DFT results

Task: estimate the PET-MAD-S 1.6 (machine-learned potential) result for Zn4Sn3SiP8 [C2, no. 5].
Answer: cell volume V 694.4 Å³ and number of formula units Z 2

Task: estimate the r²SCAN result for epsilon1-Cu3Ge [Pmmn].
Answer: cell volume V 98.96 Å³ and number of formula units Z 2

Q: What does HSEsol give for ZrICl [Pnma]?
A: The cell volume V (Z = 8) is 667.0 Å³ and the volume per atom is 27.79 Å³.

Task: estimate the r²SCAN result for L10 PdAu.
Answer: cell volume V (2 atoms) 32.45 Å³ and volume per atom 16.22 Å³

Q: What does GGA-PBEsol give for Fe4CoPdNi2 [Amm2]?
A: The cell volume V is 183.4 Å³ and the number of atoms in the cell is 16.

Task: estimate the PET-OMat-S (machine-learned potential) result for Ir2Co3Ag [Pmm2, no. 25].
Answer: cell volume V (6 atoms) 80.29 Å³

Task: estimate the r²SCAN result for BaRhIrB2 [I-4m2, no. 119].
Answer: cell volume V 176.4 Å³ and number of formula units Z 2

Task: estimate the r2SCAN+rVV10 result for Pd3Se4 [R-3m, no. 166].
Answer: cell volume V (hexagonal axes, 21 atoms) 409.9 Å³